ordered In₀.₄Sc₀.₆N (R3m, no. 160), same cell size and shape as In₂Ga₃N₅ / r2SCAN / mean nearest-neighbour (NN) spacing: 2.032 Å / average distance from the Sc site to its 4 nearest neighbors: 2.025 Å
GaMgSe₂Te₂Tl (C2, no. 5), sheared by +3% between the [001] and [010] axes / HSE06 / mean nearest-neighbour (NN) spacing: 2.556 Å / shortest bond length from Ga to its first coordination sphere: 2.433 Å / first-shell Ga bond distance (max.): 2.638 Å
BeN₂Pb (I4̄2d, no. 122), same cell size and shape as BeGeN₂ / HSE06 / mean nearest-neighbour (NN) spacing: 1.731 Å / average distance from the Pb site to its 4 nearest neighbors: 2.046 Å
barium peroxide (C2/m, no. 12) / r2SCAN (remark: doubtful: two programs disagree under PBEsol) / mean nearest-neighbour (NN) spacing: 1.889 Å / c: 3.809 Å
AlNi₁₂Sb₃ (P4/mmm, no. 123), same cell size and shape as Ni₁₂AlAs₃ / r2SCAN / mean nearest-neighbour (NN) spacing: 2.475 Å / average distance from the Sb site to its 12 nearest neighbors: 2.523 Å
AuCu2Zn (Pmmm), (110) surface, 8.7 Å film / r2SCAN / mean nearest-neighbour (NN) spacing: 2.598 Å / separation of the film's two opposite outermost atomic planes: 6.857 Å / minimum distance between any two atoms: 2.565 Å
BaCaBiTaO6 (Cm), on the lattice of BaSrBiTaO6 / r2SCAN / mean nearest-neighbour (NN) spacing: 2.115 Å / average distance from the Ca site to its 5 nearest neighbors: 2.431 Å
Ti2Pd5Cu (I4/mmm), on the lattice of Mn2Pd5Cu / r2SCAN / mean nearest-neighbour (NN) spacing: 2.721 Å / average distance from the Ti site to its 12 nearest neighbors: 2.738 Å
L12 Fe₃Ge, (001) in-plane biaxial strain of +1.6%, no out-of-plane cell relaxation / r2SCAN / mean nearest-neighbour (NN) spacing: 2.613 Å / shortest bond length from Fe to its first coordination sphere: 2.613 Å / first-shell Fe bond distance (max.): 2.634 Å
TiRu5Si4 (P4/mmm), (110) surface, 6.2 Å film / r2SCAN / mean nearest-neighbour (NN) spacing: 2.483 Å / separation of the film's two opposite outermost atomic planes: 4.436 Å / minimum distance between any two atoms: 2.427 Å
GeS₃Sc₄, thin film exposing the (100) face, ≈8 Å thick, Sc → Y substitution at the outermost Sc sites / PBEsol / mean nearest-neighbour (NN) spacing: 2.606 Å / distance between the outermost atomic planes: 6.216 Å / distance from a substituted site to the nearest host atom in the film: 2.582 Å
titanium dioxide (Pna2₁, no. 33), +2% strain along the [010] axis, no transverse cell relaxation / PBEsol / mean nearest-neighbour (NN) spacing: 1.816 Å / shortest bond length from O to its first coordination sphere: 1.816 Å / first-shell O bond distance (max.): 1.816 Å